Ge13C (I-4m2) was studied in vdW-DF2, where its conventional cell volume equals 682.3 Å³ and its number of formula units Z equals 2. CsScCl₃ (P6₃/mmc, No. 194) was studied in r²SCAN, where its unit cell volume equals 289.8 Å³, its number of formula units Z equals 2 and its volume per atom equals 28.98 Å³.